1. Mn₂LiN₂F₂ [Cm]: DFT (PBE) (remark: not the ground state) lattice parameter a 9.790 Å, length of lattice vector b 6.184 Å, lattice constant c 6.612 Å, crystal density 3.728 g/cm3, mean nearest-neighbour (NN) spacing 1.882 Å, conventional unit cell angle β 125.5 degrees